Calculated properties

trigonal ordered MgSe₀.₂₅Te₀.₇₅ (P3m1) (+1.5% biaxial strain in the (0001) plane) was studied in r2SCAN+rVV10, where its calculated bandgap energy equals 2.52 eV.